Calculations on Cu3Au-type Cu₃Pt (biaxially strained by +1.5% in the (111) plane, cell otherwise fixed) with DFT-PBEsol (remark: without LO-TO splitting) yield a maximum zone-center phonon frequency (no LO-TO splitting) of 226 1/cm.